Simulation summary

compound  symmetry  functional  result
orthorhombic perovskite SZO  Pnma  DFT (r2SCAN)  electron polaron coupling constant α 2.54; conduction-band polaron binding energy 194 meV; electron effective mass including polaronic renormalisation 1.2 m_e; average ħω_LO 74 meV
ramsdellite-type titanium dioxide  -  DFT (r2SCAN)  electron polaron coupling constant α 3.30; conduction-band polaron binding energy 302 meV; electron effective mass including polaronic renormalisation 6.2 m_e; Fröhlich coupling constant α for holes 3.05; hole polaron binding energy 282 meV; average ħω_LO 88 meV